Computed values

r2SCAN gives CaCuO2 in P4/mmm a mean onsite force constant of the calcium atoms of 114 N/m, a mean onsite force constant of the copper atoms of 240 N/m and a mean onsite force constant of the oxygen atoms of 148 N/m.

r2SCAN predicts that TaGe in P213 has a mean onsite force constant of the tantalum atoms of 219 N/m and a mean onsite force constant of the germanium atoms of 169 N/m.

r2SCAN+rVV10 predicts that Ga2Te3 in I41md has a mean onsite force constant of the gallium atoms of 129 N/m and a mean onsite force constant of the tellurium atoms of 106 N/m.

r2SCAN+rVV10 gives CsHBrCl in Ima2 a mean onsite force constant of the cesium atoms of 28 N/m, a mean onsite force constant of the hydrogen atoms of 53 N/m, a mean onsite force constant of the bromine atoms of 45 N/m and a mean onsite force constant of the chlorine atoms of 86 N/m.

r2SCAN gives β-CoAl a mean onsite force constant of the cobalt atoms of 200 N/m and a mean onsite force constant of the aluminum atoms of 185 N/m.

r2SCAN gives C16 CuAl2 a mean onsite force constant of the copper atoms of 136 N/m and a mean onsite force constant of the aluminum atoms of 89 N/m.

r2SCAN+rVV10 gives PbC4NH5S2 in P-1 a mean onsite force constant of the nitrogen atoms of 732 N/m, a mean onsite force constant of the hydrogen atoms of 241 N/m, a mean onsite force constant of the lead atoms of 85 N/m, a mean onsite force constant of the carbon atoms of 697 N/m and a mean onsite force constant of the sulfur atoms of 186 N/m.

r2SCAN+rVV10 predicts that AgSbS in Pnma has a mean onsite force constant of the silver atoms of 49 N/m, a mean onsite force constant of the antimony atoms of 144 N/m and a mean onsite force constant of the sulfur atoms of 118 N/m.

r2SCAN predicts that BiGaRuO6 in P42nm has a mean onsite force constant of the bismuth atoms of 360 N/m, a mean onsite force constant of the gallium atoms of 213 N/m, a mean onsite force constant of the ruthenium atoms of 531 N/m and a mean onsite force constant of the oxygen atoms of 208 N/m.

r2SCAN gives BaPtIrO6 in P312 a mean onsite force constant of the barium atoms of 77 N/m, a mean onsite force constant of the platinum atoms of 641 N/m, a mean onsite force constant of the iridium atoms of 706 N/m and a mean onsite force constant of the oxygen atoms of 220 N/m.

r2SCAN gives hexagonal Li3P in P63/mmc a mean onsite force constant of the lithium atoms of 51 N/m and a mean onsite force constant of the phosphorus atoms of 104 N/m.

r2SCAN gives BaPtRuO6 in P312 a mean onsite force constant of the barium atoms of 69 N/m, a mean onsite force constant of the platinum atoms of 627 N/m, a mean onsite force constant of the ruthenium atoms of 499 N/m and a mean onsite force constant of the oxygen atoms of 194 N/m.

r2SCAN predicts that MgSiF6 in R-3 has a mean onsite force constant of the magnesium atoms of 187 N/m, a mean onsite force constant of the silicon atoms of 643 N/m and a mean onsite force constant of the fluorine atoms of 199 N/m.

r2SCAN gives Li2VO2(PO4) in Pna21 a mean onsite force constant of the lithium atoms of 49 N/m, a mean onsite force constant of the vanadium atoms of 683 N/m, a mean onsite force constant of the phosphorus atoms of 998 N/m and a mean onsite force constant of the oxygen atoms of 325 N/m.

r2SCAN+rVV10 predicts that BaLaAgTe2Se in Cmcm has a mean onsite force constant of the silver atoms of 50 N/m, a mean onsite force constant of the barium atoms of 52 N/m, a mean onsite force constant of the lanthanum atoms of 102 N/m, a mean onsite force constant of the tellurium atoms of 77 N/m and a mean onsite force constant of the selenium atoms of 84 N/m.

r2SCAN gives VMnAs in P4/nmm a mean onsite force constant of the vanadium atoms of 201 N/m, a mean onsite force constant of the manganese atoms of 85 N/m and a mean onsite force constant of the arsenic atoms of 179 N/m.

r2SCAN predicts that Ca2Pd3O8 in R-3m has a mean onsite force constant of the calcium atoms of 149 N/m, a mean onsite force constant of the palladium atoms of 586 N/m and a mean onsite force constant of the oxygen atoms of 220 N/m.

r2SCAN+rVV10 predicts that MgSb2F12 in P-1 has a mean onsite force constant of the magnesium atoms of 173 N/m, a mean onsite force constant of the antimony atoms of 809 N/m and a mean onsite force constant of the fluorine atoms of 172 N/m.

r2SCAN gives BiSc3S6 in P21/m a mean onsite force constant of the bismuth atoms of 81 N/m, a mean onsite force constant of the scandium atoms of 120 N/m and a mean onsite force constant of the sulfur atoms of 110 N/m.

r2SCAN predicts that RhSn2 in Cmce has a mean onsite force constant of the rhodium atoms of 127 N/m and a mean onsite force constant of the tin atoms of 118 N/m.

r2SCAN predicts that AgAlP2S6 in Fdd2 has a mean onsite force constant of the silver atoms of 18 N/m, a mean onsite force constant of the aluminum atoms of 131 N/m, a mean onsite force constant of the phosphorus atoms of 386 N/m and a mean onsite force constant of the sulfur atoms of 158 N/m.

r2SCAN+rVV10 gives RbLiLa2Se4 in Cmcm a mean onsite force constant of the rubidium atoms of 27 N/m, a mean onsite force constant of the lithium atoms of 50 N/m, a mean onsite force constant of the lanthanum atoms of 117 N/m and a mean onsite force constant of the selenium atoms of 78 N/m.

r2SCAN predicts that Cu2GaAlSe2S2 in C2 has a mean onsite force constant of the copper atoms of 62 N/m, a mean onsite force constant of the gallium atoms of 164 N/m, a mean onsite force constant of the aluminum atoms of 182 N/m, a mean onsite force constant of the selenium atoms of 157 N/m and a mean onsite force constant of the sulfur atoms of 160 N/m.

r2SCAN gives YP5 in P21/m a mean onsite force constant of the yttrium atoms of 123 N/m and a mean onsite force constant of the phosphorus atoms of 201 N/m.

r2SCAN+U predicts that LaCrO4 in I41/amd has a mean onsite force constant of the lanthanum atoms of 189 N/m, a mean onsite force constant of the chromium atoms of 726 N/m and a mean onsite force constant of the oxygen atoms of 217 N/m.

r2SCAN predicts that Ti3NbN4 in Pm-3m has a mean onsite force constant of the titanium atoms of 155 N/m, a mean onsite force constant of the niobium atoms of 217 N/m and a mean onsite force constant of the nitrogen atoms of 227 N/m.

r2SCAN+rVV10 predicts that BiSe2 in C2/m has a mean onsite force constant of the bismuth atoms of 87 N/m and a mean onsite force constant of the selenium atoms of 95 N/m.

r2SCAN+U gives CaYMo2O8 in I-4 a mean onsite force constant of the calcium atoms of 117 N/m, a mean onsite force constant of the yttrium atoms of 197 N/m, a mean onsite force constant of the molybdenum atoms of 735 N/m and a mean onsite force constant of the oxygen atoms of 232 N/m.

r2SCAN+U predicts that Li2FeSiO4 in Pmn21 has a mean onsite force constant of the lithium atoms of 82 N/m, a mean onsite force constant of the iron atoms of 177 N/m, a mean onsite force constant of the silicon atoms of 722 N/m and a mean onsite force constant of the oxygen atoms of 281 N/m.

r2SCAN predicts that Cr3Ge in Pm-3n has a mean onsite force constant of the chromium atoms of 158 N/m and a mean onsite force constant of the germanium atoms of 178 N/m.

r2SCAN+rVV10 predicts that GeSe in R-3m has a mean onsite force constant of the germanium atoms of 100 N/m and a mean onsite force constant of the selenium atoms of 100 N/m.

r2SCAN+rVV10 gives K2ZnBr4 in P21 a mean onsite force constant of the potassium atoms of 26 N/m, a mean onsite force constant of the zinc atoms of 115 N/m and a mean onsite force constant of the bromine atoms of 56 N/m.